Simulation summary

PBEsol gives CuMo₈ (space group I4/mmm) a density of electronic states g(E) within roughly 0.2 eV on either side of the Fermi level of 0.787 states/eV per atom.

r2SCAN gives CuSiP₂ (space group I4̄2d) ([100] axis strained uniaxially by -2.4%) a density of electronic states g(E) within roughly 0.2 eV on either side of the Fermi level of 0.517 states/eV per atom, an energy difference ΔE with respect to the unstrained lattice of -0.087 meV atom⁻¹ and a tension-positive uniaxial stress of -0.155 GPa.